Simulation summary

We ran r2SCAN+U+rVV10 on layered double perovskite Cs<sub>4</sub>Bi<sub>2</sub>MnCl<sub>12</sub> and found that its Curie Weiss temperature is -1.8 K.
We ran r2SCAN-L on tetragonal CaTl<sub>2</sub>Bi<sub>2</sub> in No. 139 (remark: doubtful: it includes the strain energy of another functional's geometry) and found that its energy relative to the P63/mmc structure is -27.14 meV/atom.